Computed values

At the PBEsol level, TaReNiB2 in Imm2 shows a net magnetic moment of 0.0 μB per atom.